Simulation summary

With r²SCAN+D3(BJ), we obtain for a $\mathrm{Bi_{Ti}}$ center in MgO$_{8}$Ta$_{2}$Ti (space group C2) (1 in 4) (remark: doubtful: it includes the strain energy of another functional's geometry) a substitution energy E$_{sub}$ of 8.21 eV.